[DFT-r2SCAN] Mg2Rh3Bi [Immm]: heat of formation = -0.42 eV per atom
[MACE-MPA-0 (machine-learned potential)] Ni3N [P6322]: heat of formation = 0.00 eV per atom